We ran r²SCAN+rVV10 on ordered In0.5Ga0.5As0.5P0.5 (space group R3m) and found that its energy above the ground-state hull is 88 meV per atom, its crystal binding energy relative to isolated atoms is 3.42 eV/atom and its ρ is 5.03 g cm⁻³.
We ran r2SCAN on ScHfCuZn (space group P4mm) and found that its lightness in the CIE L*a*b* color space is 75, its CIELAB a* (+ red, − green) is 1, its CIE 1976 b* coordinate is 4 and its CIE 1976 a,b chroma is 4.
We ran HSE06+BSE on MgSnF6 (space group Fm-3m) (under 8 GPa pressure) and found that its ground-state direct-exciton binding energy is 2.569 eV, its E_X (lowest bright state) is 6.299 eV and its refractive index at λ = 589 nm from the Bethe–Salpeter equation is 1.428.
When Sr2SeI2 (space group R-3m) is calculated with LDA (VWN), the theoretical lowest direct bandgap is 3.178 eV.
We ran r²SCAN+U shifted to the HSE06 gap on BaFe2Nb2O9 (space group Fmm2) and found that its refractive index along the a axis at 589 nm is 2.25, its n (E ∥ b, λ = 589 nm) is 2.33 and its refractive index at 589 nm for light polarized along c is 2.23.
When Sr4MgAg (space group P4/mmm) is calculated with r²SCAN+SOC, the average volume per atom is 40.4 Å³/atom.
In experiments on Al2O3 (R-3c), the formation enthalpy is -1675.7 kJ/mol (corundum, single crystal, 298.15 K, combustion calorimetry). We ran r2SCAN on alpha-Al2O3 (space group R-3c) and found that its formation enthalpy is -3.33 eV/atom.
When Ta5W3 (space group P4/mmm) (-2.4% uniaxial strain along [001]) is calculated with PBEsol, the average volume per atom is 16.7 Å³/atom.